## GaₓIn₁₋ₓSb (x = 0.378) in F-43m, statistically disordered mixed crystal
r2SCAN+rVV10 results
mean nearest-neighbour Ga–Sb distance: 2.67 Å
mean nearest-neighbour In–Sb distance: 2.81 Å

## Ga0.75B0.25N in P63mc, random alloy
DFT-r2SCAN results
mean nearest-neighbour Ga–N distance: 1.93 Å
mean nearest-neighbour B–N distance: 1.67 Å

## AgGaTeS in I-42d, statistically disordered mixed crystal
r2SCAN+rVV10 results
mean nearest-neighbour Ag–Te distance: 2.78 Å
mean nearest-neighbour Ag–S distance: 2.56 Å
mean nearest-neighbour Ga–Te distance: 2.60 Å
mean nearest-neighbour Ga–S distance: 2.32 Å

## Mo3Se3Te in R-3, random alloy
DFT-r2SCAN results
mean nearest-neighbour Mo–Se distance: 2.60 Å
mean nearest-neighbour Mo–Te distance: 2.77 Å